According to r²SCAN, CaIn2HfO6 (calcium indium hafnium oxide) (#146) has a bulk modulus of 159 GPa.

At the r²SCAN level, Ca3Hg3Sb4 (calcium mercury antimonide) (#11) shows a net magnetic moment μ of 0.00 Bohr magnetons per atom.